DFT results

formula & symmetry & system & theory & result \\
\hline
CuPt-ordered Ga$_{0.5}$Al$_{0.5}$As(11$\bar{2}$0) slab & - & - & the study of adsorption in HSE06 (starting from r²SCAN's structures) & HSE06 adsorption energy of H 0.67 eV \\
K2 Rb1 S1 Se3 V1 & #62 & (011) slab, slab: large & the study of adsorption in HSE06 (starting from r²SCAN+rVV10's structures) & HSE06 adsorption energy of H 0.12 eV \\
ZrMoN$_{2}$(103) slab & Pnma, no. 62 & slab: large & the study of adsorption in HSE06 (starting from r²SCAN's structures) & HSE06 adsorption energy of H -1.05 eV \\
NbO(100) slab & Pm$\bar{3}$m, no. 221 & - & the study of adsorption in HSE06 (starting from r²SCAN's structures) & HSE06 adsorption energy of H -0.669 eV \\
MgZrAu$_{4}$(11$\bar{2}$) slab & C2/m, no. 12 & - & the study of adsorption in HSE06 (starting from r²SCAN's structures) & HSE06 adsorption energy of H -0.26 eV; HSE06 adsorption energy of S -1.43 eV; ΔΔE_ads(H − S) from HSE06 hybrid DFT 1.17 eV \\
Hf$_{2}$Ni$_{3}$Si$_{4}$(101) slab & Cmce, no. 64 & - & the study of adsorption in HSE06 (starting from r²SCAN's structures) & HSE06 adsorption energy of H -0.85 eV; adsorption energy E$_{ads}$ of CO calculated with the HSE06 hybrid functional -1.564 eV; HSE06 adsorption energy difference E$_{ads}$(H) − E$_{ads}$(CO) 0.72 eV \\